Calculated properties

Formula & Space group & Theory & Unit-cell volume [Å³] & Number of formula units Z \\
\hline
Ta6W4CuRh & I4/mmm & SOGGA11 & 406.2 & 2 \\
CuAl2-type iron digermanide & - & r2SCAN+D3 & 168.0 & 4 \\